Calculated properties

Compound & Symmetry & Case & Theory & Remark & Result \\
\hline
Pb2Sb2O7 & Ima2 & electrons & r²SCAN + SOC & - & Seebeck coefficient at 600 K and a carrier concentration of 1e+18 cm⁻³ -612 μV K⁻¹; Seebeck coefficient at 600 K and a carrier concentration of 1e+19 cm⁻³ -414 μV K⁻¹; Seebeck coefficient at 600 K and a carrier concentration of 1e+20 cm⁻³ -225 μV K⁻¹; Seebeck coefficient at 600 K and a carrier concentration of 1e+21 cm⁻³ -74 μV K⁻¹ \\
Sr$_{2}$Ni & C2/m, No. 12 & - & r²SCAN+rVV10 & - & Ni-site V$_{zz}$ -1.62 ×10²¹ V/m²; EFG asymmetry parameter η at the Ni site 0.42; magnitude of the Ni quadrupole coupling constant 6.36 MHz; highest ν$_{NQR}$(Ni) 3.27 MHz \\
SrGa$_{2}$O$_{4}$ & P2$_{1}$, No. 4 & native oxygen interstitial & r²SCAN with HSE06 band edges & - & ε(−1/−2) − E$_{v}$ 2.86 eV; E$_{c}$ − ε(−1/−2) 1.95 eV \\
ZrCuSn & Pnma, No. 62 & - & DFT-r2SCAN & - & G 56.6 GPa; modulus of elasticity 147 GPa; lateral contraction ratio ν 0.30; density ρ 8.12 g/cc; incompressibility K 121 GPa; universal elastic anisotropy index 0.76 \\
Sc$_{2}$Te$_{3}$ & Fddd, No. 70 & p-type transport & r²SCAN + SOC & The undoped crystal's own electrons and holes change the coefficient by 10 μV/K or more up to 10¹⁹ per cm³ at 300 K, up to 10²⁰ at 600 K and up to 10²⁰ at 900 K, and the second set's often at heavier doping and lower temperature too. Those values, of which some even have their sign reversed, hang on the overlap, and on giving electrons and holes the same relaxation time. r2SCAN can close a real gap. HSE06 gives these bands a gap of 0.26 eV & maximum S²σ/τ at 300 K 2.8 ×10¹⁰ W/(m K² s); maximum S²σ/τ at 600 K 7.7 ×10¹⁰ W/(m K² s); maximum S²σ/τ at 900 K 13 ×10¹⁰ W/(m K² s) \\
ordered Fe3Al0.5Ga0.5Si2 & P6/mmm & - & PET-OMat-S (machine-learned potential) & - & elastic stiffness constant C$_{44}$ 78.53 GPa; Hill-averaged Poisson ratio 0.257; polycrystalline longitudinal sound velocity 7.410 km s⁻¹; polycrystalline transverse sound velocity 4.238 km s⁻¹; θ$_{D}$^el 589.0 K \\
Y3MgSc3Se8 & R-3m & - & DFT-r2SCAN & - & Y-site V$_{zz}$ 0.61 ×10²¹ V/m²; EFG asymmetry parameter η at the Y site 0.78; Mg-site V$_{zz}$ 0.07 ×10²¹ V/m²; EFG asymmetry parameter η at the Mg site 0.00; magnitude of the Mg quadrupole coupling constant 0.313 MHz; highest ν$_{NQR}$(Mg) 0.094 MHz \\
Sr$_{4}$P$_{2}$O & Cmce, No. 64 & - & DFT-HSE06 & - & calculated minimum direct band gap 2.04 eV; calculated E$_{g}$^SOC 2.00 eV \\
Pd12Ag3Au & P4/mmm & - & DFT-r2SCAN & - & 4d-projected electron count per Pd site in the occupied bands 9.3; Pd 4d-band center vs. E$_{F}$ (occupied states) -2.26 eV; 4d-projected electron count per Ag site in the occupied bands 9.8; Ag 4d-band center vs. E$_{F}$ (occupied states) -4.20 eV; 5d-projected electron count per Au site in the occupied bands 9.7; Au 5d-band center vs. E$_{F}$ (occupied states) -3.97 eV \\
Zr2AlSn & P21/m & - & DFT-r2SCAN & - & plasma energy ħω_p 3.35 eV; √⟨v_F²⟩ 4.48 ×10⁵ m/s; bulk resistivity × electron mean free path 20.2 ×10⁻¹⁶ Ω m²; minimum unscreened plasma frequency 2.60 eV; maximum plasma frequency 4.30 eV; ρλ product along the best axis 12.2 ×10⁻¹⁶ Ω m² \\
RuRh$_{4}$Pt$_{5}$ & P4/mmm, No. 123 & - & DFT-r2SCAN & - & bare conduction-electron plasma energy E$_{p}$ 7.35 eV; smallest eigenvalue of the unscreened plasma frequency tensor 6.80 eV; −ε′/ε″ (633 nm) 1.1; opaque-surface solar absorptance α$_{sol}$ 18 %; T$_{vis}$ of a 10 nm film 13 %; width of the photon-energy range with hyperbolic dispersion 0.00 eV \\
UReB$_{4}$ & Pbam, No. 55 & - & DFT-r2SCAN & - & volume 10 A^3/atom \\
α-CdP$_{2}$ (100) on orthorhombic Ca$_{2}$Si (001) & - & - & r²SCAN+rVV10 & - & separation work 1.18 J/m^2; closest atomic contact across the interface 2.37 Å; interfacial dipole shift 1.26 eV \\
BiAl2S4 & P4/nnc & interstitial H & DFT-HSE06 & further charges may be stable & ε(+1/−1) − E$_{v}$ 2.28 eV; E$_{c}$ − ε(+1/−1) 1.10 eV \\
SnGeSeTe & R3m & at 1 GPa & PET-OMat-S (machine-learned potential) & - & direction-averaged lattice contribution to the thermal conductivity at 300 K 1.928 W/m-K; lattice thermal conductivity perpendicular to the c axis at 300 K 2.088 W/m-K; c-axis lattice thermal conductivity at 300 K 1.608 W/m-K; isotopically pure lattice thermal conductivity κ$_{pure}$ at 300 K, averaged over x, y and z 1.951 W/m-K \\
ordered In$_{0.125}$Ga$_{0.875}$Sb & F$\bar{4}$3m, No. 216 & neutral vacancy on the antimony sublattice, site 16e at 0.87 0.87 0.87, Sb-rich & r²SCAN+rVV10 & - & unrelaxed E$_{form}$ 3.45 eV \\
KIBr & I4/mmm, No. 139 & - & r²SCAN+rVV10 & - & splitting of the top two valence bands 0.00 eV \\
Tl$_{3}$LaY$_{2}$Se$_{6}$ & C2/m, No. 12 & - & r²SCAN+rVV10 & - & distance to the convex hull 5 meV/atom; cohesive energy per atom 4.63 eV atom⁻¹; density ρ 6.56 g/cc; E$_{form}$ (SOC) -1.578 eV atom⁻¹ \\
Cd$_{3}$SiO$_{5}$ & P4/nmm, No. 129 & - & DFT-r2SCAN & - & Froehlich coupling parameter of the electron polaron 1.80; conduction-band polaron binding energy 82 meV; electron-polaron mass m$_{pol}$ 0.39 m_0; mean longitudinal optical phonon energy 44 meV \\
LaLuCl2Br4 & C2 & - & HSE06+BSE & doubtful & E$_{b}$ (lowest direct exciton) 1.725 eV; E$_{X}$ (lowest bright state) 3.940 eV; BSE refractive index at 589 nm 1.869 \\
TaGaOCl4 & C2, #5 & - & vdW-DF2 & - & harmonic mean of the directional hole effective masses 0.878 m_0 \\
InB$_{3}$As$_{2}$Sb$_{2}$ & R3m, No. 160 & - & PET-MAD-S 1.6 (machine-learned potential) & - & frequency of the lowest Γ-point optical mode (negative values denote imaginary frequencies) 42.30 cm⁻¹ \\
Zr$_{4}$In$_{5}$Ga$_{2}$ & P2/m, No. 10 & - & DFT-r2SCAN & - & 4s-projected electron count per Ga site in the occupied bands 1.0; Ga 4s-band center vs. E$_{F}$ (occupied states) -7.27 eV; 4p-projected electron count per Ga site in the occupied bands 2.2; Ga 4p-band center vs. E$_{F}$ (occupied states) -3.54 eV \\
Ta3MoSeS7 & R3m & - & r²SCAN+rVV10 & - & formation energy -1.1 eV atom⁻¹ \\